Computed values

Al₅CaNi₂ (Immm, No. 71) / r2SCAN meta-GGA / cell volume: 266.2 Å³ / number of formula units Z: 2 / volume per atom: 16.64 Å³
AgAlCu (F-43m, No. 216) / r2SCAN meta-GGA / cell volume (Z = 4): 201.9 Å³
LuCuO3 (R-3c) / r2SCAN meta-GGA / cell volume (hexagonal axes): 312.4 Å³ / number of formula units Z: 6
P₂Rb₂S₆ (Immm, No. 71) / r2SCAN+rVV10 / cell volume (20 atoms): 533.0 Å³
AlRe₈Ti₃ (P3m1, No. 156) / MACE-MPA-0 (machine-learned potential) / cell volume (12 atoms): 195.8 Å³
Ag₂BiF₄I (Pnma, No. 62) / HSE06 hybrid DFT / cell volume (Z = 4): 734.7 Å³ / volume per atom: 22.96 Å³
Ge₂TaTi₃ (I4mm, No. 107) / r2SCAN meta-GGA / cell volume (12 atoms): 193.7 Å³
AgBaFTe (P4/nmm, No. 129) / r2SCAN+rVV10 / cell volume: 196.4 Å³ / number of atoms in the cell: 8